Computed values

When CaSc5 (space group Cm) is calculated with r²SCAN, the plasma frequency is 1.34 eV, the Fermi-surface rms average of v_F is 1.56 ×10⁵ m/s, the product of electrical resistivity ρ and carrier mean free path λ is 46.3 ×10⁻¹⁶ Ω m², the ħω_p,min is 0.69 eV, the maximum plasma frequency is 1.95 eV and the electrical resistivity times electron mean free path (ρ·λ) for transport along the best axis is 22.9 ×10⁻¹⁶ Ω m².
When Nb2W4Si5 (space group Ibam) is calculated with r²SCAN, the plasma frequency is 2.91 eV, the Fermi-surface rms average of v_F is 2.90 ×10⁵ m/s, the product of electrical resistivity ρ and carrier mean free path λ is 18.0 ×10⁻¹⁶ Ω m², the ħω_p,min is 1.94 eV, the maximum plasma frequency is 3.72 eV and the electrical resistivity times electron mean free path (ρ·λ) for transport along the best axis is 11.9 ×10⁻¹⁶ Ω m².
When Pu7AsCl12 (space group R-3) is calculated with r2SCAN+U, the plasma frequency is 0.23 eV, the Fermi-surface rms average of v_F is 0.52 ×10⁵ m/s, the product of electrical resistivity ρ and carrier mean free path λ is 531 ×10⁻¹⁶ Ω m², the ħω_p,min is 0.22 eV, the maximum plasma frequency is 0.24 eV and the electrical resistivity times electron mean free path (ρ·λ) for transport along the best axis is 456 ×10⁻¹⁶ Ω m².
When MnRuBe4 (space group F-43m) is calculated with r²SCAN, the plasma frequency is 3.81 eV, the Fermi-surface rms average of v_F is 4.53 ×10⁵ m/s, the product of electrical resistivity ρ and carrier mean free path λ is 17.6 ×10⁻¹⁶ Ω m² and the current spin polarization is 87 %.